First-principles data

Crystal; Symmetry; Theory; Result
(110) KFe2GeN surface; Cmcm, #63; DFT-r2SCAN; work function φ 2.77 eV
CaP; P-6m2; DFT-r2SCAN; "stiffness coefficient c11 112 GPa; stiffness coefficient c12 46.7 GPa; stiffness coefficient c13 13.4 GPa; stiffness coefficient c33 112 GPa; stiffness coefficient c44 28.6 GPa"